crystal  symmetry  method  result
trirutile-type nickel tantalate  -  r²SCAN+U  cell volume V 203.9 Å³; number of formula units Z 2
Re5B6  Cmmm  r²SCAN  volume of the unit cell 212.1 Å³; number of formula units Z 2
BiRuZrLi  F-43m  r²SCAN  volume of the conventional unit cell (Z = 4) 279.5 Å³; volume per atom 17.47 Å³
InEuBS3  P-6  r²SCAN+rVV10  unit-cell volume 141.1 Å³; number of atoms in the cell 6; volume per atom 23.52 Å³
CoFe7  P2/m  MACE-MPA-0 (machine-learned potential)  conventional cell volume 94.63 Å³; number of formula units Z 1
PdSr2H4  I4/mmm  r²SCAN  cell volume (Z = 2) 210.0 Å³
Zr2N2O  I4/mmm  PET-MAD-S 1.6 (machine-learned potential)  volume of the unit cell (Z = 2) 177.9 Å³; volume per atom 17.79 Å³
Zn3MgO4  Pc  PET-OMat-S (machine-learned potential)  cell volume 197.7 Å³; number of formula units Z 2